compound & space group & functional & mean energy of a set of vacancies [eV] \\
\hline
ScGe3 & Cmcm & r2SCAN meta-GGA & 1.41 \\